{"formula": "Co2B", "sg": "Fddd", "case": "(001) surface, ending in Co over 2 B", "xc": "r2SCAN", "E_vac − EF [eV]": 4.36}
{"formula": "IrPt3Si4", "sg": "Pm", "case": "(001) surface, ending in Si over Ir", "xc": "r2SCAN", "E_vac − EF [eV]": 4.64}
{"formula": "Lu2Co2Al(112) slab", "sg": "Immm, #71", "xc": "r2SCAN", "E_vac − EF [eV]": 3.80}
{"formula": "HfZrAsP(11-20) slab", "sg": "P-3m1, #164", "case": "d_slab = 9.2 Å", "xc": "vdW-DF3-opt2", "E_vac − EF [eV]": 4.22}
{"formula": "EuCuO2(0001) slab", "sg": "R-3m, #166", "case": "terminated by half a plane of Cu over O", "xc": "r2SCAN", "E_vac − EF [eV]": 4.44}
{"formula": "TaSSe", "case": "atomically thin sheet, uniaxial strain εxx = +1%, x ∥ shortest lattice vector", "xc": "PBEsol", "remark": "doubtful", "E_vac − EF [eV]": 5.77}
{"formula": "Ni5Si3(10-12) slab", "sg": "P63/mcm, #193", "case": "spin polarization neglected", "xc": "r2SCAN", "E_vac − EF [eV]": 4.91}
{"formula": "Sr2Pd2Sb", "sg": "C2/c", "case": "(110) surface", "xc": "r2SCAN", "E_vac − EF [eV]": 2.01}
{"formula": "Ta4Mo5(110) slab", "sg": "I4/mmm, #139", "case": "d_slab = 20.3 Å", "xc": "PBEsol", "E_vac − EF [eV]": 4.71}